crystal, symmetry, functional, result
BaEu3Ti4O10, I4/mmm, PBEsol, volume of the conventional unit cell (36 atoms) 466.5 Å³
Na₂Cu₄OSe₂, #139, r²SCAN+rVV10, volume of the conventional unit cell 290.3 Å³; number of formula units Z 2
LaAgO₂, #194, r²SCAN+D3(BJ)-ATM, volume of the conventional unit cell (8 atoms) 154.4 Å³; volume per atom 19.30 Å³
InS, #225, r2SCAN, volume of the conventional unit cell 178.2 Å³; number of formula units Z 4